DFT results

r²SCAN with the gap of HSE06, with independent particles predicts that Ag₆PbSnGe₆Si₂P₁₂ [Cm] (gap: HSE06, wavelength: 365, period: 100, width: 30, height: 120) has a real part of the film's complex refractive index at 365 nm of 4.02 and a k (film, λ = 365 nm) of 2.45.
r²SCAN+rVV10, with independent particles predicts that MnGa₂ [P-1] (gap: HSE06, wavelength: 365, period: 100, width: 30, height: 150) has a real part of the film's complex refractive index at 365 nm of 2.98 and a k (film, λ = 365 nm) of 3.44.